Calculated properties

With DFT-LDA, we obtain for cubic SrSnO3 (Pm-3m) a unit-cell volume (5 atoms) of 65.74 Å³ and a volume per atom of 13.15 Å³. Calculations on Pt4Ag3 (#139) with HSE06 hybrid DFT yield a unit-cell volume of 224.6 Å³ and a number of formula units Z of 2. With r²SCAN+SOC, we obtain for Ba2Pt4InSn (P-3m1) a unit-cell volume of 207.7 Å³, a number of formula units Z of 1 and a volume per atom of 25.97 Å³. Calculations on VSCl (#216) with r²SCAN+rVV10 yield a unit-cell volume of 917.3 Å³ and a number of formula units Z of 16.